Calculated properties

When TiMnRuGa [F-43m] is calculated with r2SCAN + spin-orbit coupling, the orbital moments (spins along [1 −1 1], Ti) is -0.010 μB and the orbital moments (spins along [110], Ru) is 0.003 μB.
We ran r2SCAN + spin-orbit coupling on iron niobium telluride (FeNbTe2) [P21/c, #14] and found that its orbital moments (spins along b, Fe) is 0.078 μB.
When CrGeNbO6 [P42nm] is calculated with r2SCAN + spin-orbit coupling, the orbital moments (spins along c, Cr) is -0.026 μB and the orbital moments (spins along a, Cr) is -0.026 μB.
When lanthanum manganese indium germanide (La3MnIn3Ge2) [P-62m, #189] is calculated with r2SCAN + spin-orbit coupling, the orbital moments (spins along a, La) is 0.000 μB.
We ran r2SCAN + spin-orbit coupling on BaV(SO4)2 [R-3] and found that its orbital moments (spins along c, V) is -0.028 μB and its orbital moments (spins along a, V) is -0.028 μB.
We ran r2SCAN + spin-orbit coupling on the Cr-Fe-Ir compound Cr2FeIr9 [P4/mmm, #123] and found that its orbital moments (spins along c, Cr) is 0.083 μB, its orbital moments (spins along c, Fe) is 0.085 μB and its orbital moments (spins along a, Cr) is 0.071 μB.
When the Ni-Rh-Cu compound NiRhCu2 [P4mm, #99] is calculated with r2SCAN + spin-orbit coupling, the orbital moments (spins along c, Ni) is 0.055 μB and the orbital moments (spins along a, Ni) is 0.040 μB.
We ran r2SCAN + spin-orbit coupling on the Mn-Ni-Cu compound MnNiCu2 [I4/mmm, #139] and found that its orbital moments (spins along c, Cu) is 0.007 μB, its orbital moments (spins along a, Ni) is 0.024 μB and its orbital moments (spins along a, Cu) is 0.006 μB.
When MgV2Rh3 [P4/mmm] is calculated with r2SCAN + spin-orbit coupling, the orbital moments (spins along c, V) is 0.008 μB and the orbital moments (spins along a, V) is -0.001 μB.
We ran r2SCAN + spin-orbit coupling on the V-Mn-Co compound VMnCo2 [Fm-3m, #225] and found that its orbital moments (spins along a, V) is -0.005 μB, its orbital moments (spins along a, Mn) is 0.009 μB and its orbital moments (spins along a, Co) is 0.040 μB.
When the Mn-Pd-Au-In compound MnPdAuIn [F-43m, #216] is calculated with r2SCAN + spin-orbit coupling, the orbital moments (spins along a, Mn) is -0.005 μB, the orbital moments (spins along a, Pd) is 0.007 μB and the orbital moments (spins along a, Au) is 0.020 μB.
We ran r2SCAN + spin-orbit coupling on the W-Ni-Pt compound WNi5Pt6 [Immm, #71] and found that its orbital moments (spins along c, W) is 0.004 μB.
We ran r2SCAN + spin-orbit coupling on the Mn-Ni-Au compound MnNiAu [Cmcm, #63] and found that its orbital moments (spins along a, Ni) is 0.032 μB, its orbital moments (spins along a, Au) is 0.011 μB, its orbital moments (spins along b, Ni) is 0.042 μB and its orbital moments (spins along b, Au) is 0.016 μB.
We ran r2SCAN + spin-orbit coupling on L10 CrPt and found that its orbital moments (spins along c, Cr) is 0.019 μB and its orbital moments (spins along a, Cr) is 0.049 μB.
We ran r2SCAN + spin-orbit coupling on HfNb3Fe8 [P3m1] and found that its orbital moments (spins along c, Hf) is -0.019 μB.
When sodium silver vanadium selenide (NaAg3VSe4) [P-43m, #215] is calculated with r2SCAN + spin-orbit coupling, the orbital moments (spins along a, Ag) is 0.002 μB and the orbital moments (spins along a, V) is -0.028 μB.
When the Zr-V-Ga compound Zr6VGa2 [P-62m, #189] is calculated with r2SCAN + spin-orbit coupling, the orbital moments (spins along c, V) is -0.021 μB and the orbital moments (spins along a, V) is -0.025 μB.
We ran r2SCAN + spin-orbit coupling on manganese titanium telluride (MnTiTe3) [R-3, #148] and found that its orbital moments (spins along a, Ti) is -0.002 μB.
We ran r2SCAN + spin-orbit coupling on CrMnGaC [P63mc] and found that its orbital moments (spins along c, Cr) is -0.018 μB and its orbital moments (spins along a, Cr) is -0.010 μB.
When LiCrPO4 [P21/m, #11] is calculated with r2SCAN + spin-orbit coupling, the orbital moments (spins along [0.94 0 1], Cr) is -0.023 μB and the orbital moments (spins along b, Cr) is -0.024 μB.
We ran r2SCAN + spin-orbit coupling on FeNi [P63/mmc] and found that its orbital moments (spins along c, Ni) is 0.052 μB and its orbital moments (spins along a, Ni) is 0.050 μB.
We ran r2SCAN + spin-orbit coupling on silver copper manganese sulfide (AgCu2MnS4) [I-42m, #121] and found that its orbital moments (spins along c, Ag) is 0.017 μB, its orbital moments (spins along c, Cu) is 0.032 μB, its orbital moments (spins along c, S) is -0.002 μB and its orbital moments (spins along a, Cu) is 0.026 μB.
We ran r2SCAN + spin-orbit coupling on VP2 [I4/mcm] and found that its orbital moments (spins along c, V) is -0.011 μB and its orbital moments (spins along a, V) is -0.011 μB.
When V2CrGa [P42/mmc] is calculated with r2SCAN + spin-orbit coupling, the orbital moments (spins along [110], V) is -0.017 μB.